| crystal | symmetry | experimental value | functional | total magnetic moment per atom [μB/atom] |
|---|---|---|---|---|
| tetragonal Ge2 Mn2 Pr1 | No. 139 | saturation moment per atom 0.78 μB (ThCr2Si2 type, powder, 4.2 K, at 20 kOe, Faraday method) | HSE | 1.94 |
| Mn2TiSe4 | Cm | - | r²SCAN | 0.00 |